compound, space group, functional, result
V4O5F7, #1, r2SCAN+U, hole mass 34° off the (010) normal 2.8 m0; effective hole mass along a direction tilted 36° from the normal to the a–b plane 13 m0; effective mass of holes at 35° to the a-axis 14 m0
C10H18Cl2N2O4Zn, C2/c, r2SCAN+rVV10, effective mass of holes in the b direction 1.2 m0; hole effective mass along c 13 m0
ordered Ba1.5Sr0.5Si, #26, DFT-r2SCAN, hole effective mass along the a axis 0.46 m0; effective mass of holes in the b direction 1.2 m0; hole effective mass along c 1.6 m0
TiP2S6, #146, r2SCAN+rVV10, hole effective mass m_h* in the (001) plane 1.1 m0; hole effective mass along c 7.6 m0
KGdHgS3, #63, r2SCAN+rVV10, effective mass of holes in the b direction 0.60 m0; hole effective mass along the a axis 2.1 m0; hole effective mass along c 2.5 m0
Li4CoHfO6, #5, r2SCAN+U, effective mass of holes in the b direction 4.6 m0; hole mass 7° off [101] 4.8 m0; hole mass 7° off [10−1] 7.6 m0
C13H13NOSe, P-1, r2SCAN+rVV10, hole effective mass along the a axis 2.6 m0; hole mass 22° off [011] 31 m0
NiV2(PO4)3, P-1, r2SCAN+U, hole mass 4° off [101] 3.8 m0; hole mass 20° off [11−1] 7.0 m0; hole mass 19° off [1−10] 13 m0